Mg₂AsN₃ (space group Cmc2₁), neutral As monovacancy (V_As), at the As-rich extreme by r²SCAN (remark: ends as N on As's site beside a vacancy of N) => defect formation enthalpy ΔHf 5.57 eV